First-principles data

r2SCAN gives MgCu$_{8}$In$_{3}$ [P3m1] an absorption of a small sphere in water (400 to 700 nm) of 13 μm²/μm³ and an absorption of a small sphere in water (700 to 1350 nm) of 3.4 μm²/μm³.
r2SCAN predicts that Sc2HfZn6 [P6/mmm] has an absorption of a small sphere in water (400 to 700 nm) of 22 μm²/μm³ and an absorption of a small sphere in water (700 to 1350 nm) of 6.2 μm²/μm³.
r2SCAN predicts that FePt2 [Cmcm] has an absorption of a small sphere in water (400 to 700 nm) of 11 μm²/μm³ and an absorption of a small sphere in water (700 to 1350 nm) of 3.6 μm²/μm³.
r2SCAN gives LaRhAl11 [C2/m] an absorption of a small sphere in water (400 to 700 nm) of 9.6 μm²/μm³ and an absorption of a small sphere in water (700 to 1350 nm) of 2.2 μm²/μm³.